We ran r2SCAN meta-GGA on Li4 S8 Th1 Y3 (space group R-3m, No. 166) and found that its main component V$_{zz}$ of the EFG tensor at Y is -0.97 ×10²¹ V/m², its quadrupole asymmetry parameter for yttrium is 0.73, its main component V$_{zz}$ of the EFG tensor at Th is 5.34 ×10²¹ V/m², its quadrupole asymmetry parameter for thorium is 0.00, its magnitude of e²qQ/h at the Th site is 402 MHz and its maximum thorium nuclear quadrupole resonance (NQR) frequency is 121 MHz. We ran r2SCAN+U on Ca2 H1 Li1 Mn2 O15 Si5 (space group P-1, No. 2) and found that its incompressibility is 101 GPa.